Simulation summary

With r2SCAN with HSE06's shift, we obtain for non-crystalline Si0.63Sr0.37O1.63 (remark: a learned potential made the glass) a computed optical gap E_opt from Tauc extrapolation of 6.087 eV and a RI at 633 nm of 1.604.

With r2SCAN with HSE06's shift, we obtain for non-crystalline B0.6Si0.4O1.7 (remark: a learned potential made the glass) a computed optical gap E_opt from Tauc extrapolation of 7.908 eV and a RI at 633 nm of 1.461.

Calculations on non-crystalline Ta0.55Si0.45O2.275 with r2SCAN with HSE06's shift (remark: a learned potential made the glass) yield a computed optical gap E_opt from Tauc extrapolation of 5.023 eV and a RI at 633 nm of 1.799.

Calculations on amorphous Hf55Al45 oxide with r2SCAN with HSE06's shift (remark: a learned potential made the glass) yield a computed optical gap E_opt from Tauc extrapolation of 5.676 eV and a RI at 633 nm of 1.950.

With r2SCAN with HSE06's shift, we obtain for amorphous As28Ge17Se55 (remark: a learned potential made the glass; this method failed a lab check: Tauc gap, between like materials) a computed optical gap E_opt from Tauc extrapolation of 1.489 eV.

With r2SCAN with HSE06's shift, we obtain for non-crystalline Nb0.21Bi0.06Te0.73O2.075 (remark: a learned potential made the glass) a computed optical gap E_opt from Tauc extrapolation of 3.565 eV and a RI at 633 nm of 2.211.

With r2SCAN with HSE06's shift, we obtain for non-crystalline Si0.54Mg0.46OxNy (N/(N+O) = 0.43) (remark: a learned potential made the glass) a computed optical gap E_opt from Tauc extrapolation of 4.74 eV and a RI at 633 nm of 1.775.

Calculations on amorphous Si68Zr17Al15 oxide with r2SCAN with HSE06's shift (remark: a learned potential made the glass) yield a computed optical gap E_opt from Tauc extrapolation of 5.997 eV and a RI at 633 nm of 1.592.

With r2SCAN with HSE06's shift, we obtain for non-crystalline Si0.91B0.09OxNy (N/(N+O) = 0.9) (remark: a learned potential made the glass) a computed optical gap E_opt from Tauc extrapolation of 4.324 eV and a RI at 633 nm of 1.993.

Calculations on non-crystalline Al0.57Si0.43OxNy (N/(N+O) = 0.49) with r2SCAN with HSE06's shift (remark: a learned potential made the glass) yield a computed optical gap E_opt from Tauc extrapolation of 4.99 eV and a RI at 633 nm of 1.856.

Calculations on non-crystalline Ge14S22Se30Te34 with r2SCAN with HSE06's shift (remark: a learned potential made the glass; this method failed a lab check: Tauc gap, between like materials) yield a computed optical gap E_opt from Tauc extrapolation of 1.043 eV.

With r2SCAN with HSE06's shift, we obtain for non-crystalline Ge6Sn8Te86 (remark: a learned potential made the glass; this method failed a lab check: Tauc gap, between like materials) a computed optical gap E_opt from Tauc extrapolation of 0.347 eV.